DFT results

Formula & Space group & Theory & Remark & Result \\
\hline
H2As2ZrO6 & P-3m1, no. 164 & rVV10 & without LO-TO splitting & highest Γ-point phonon frequency 2186 cm^-1 \\
C2/c Ta2O5(110) on P42/mnm SnO2(100), fit 3 & - & r2SCAN+rVV10 with HSE06 band edges & - & barrier height for holes going from Ta2O5 to SnO2 0.708 eV; barrier height for electrons going from SnO2 to Ta2O5 2.54 eV \\
Li4NiTaO6 & C2, no. 5 & r2SCAN+U & - & me* along b 2.9 m_0; electron mass 7° off the ab-plane normal 3.7 m_0; electron effective mass me* at 7° from a 10 m_0 \\
Mg4Ir3Zn & I4/mmm, no. 139 & r2SCAN meta-GGA & - & resistivity × MFP, worst axis 15.5 ×10⁻¹⁶ Ω m² \\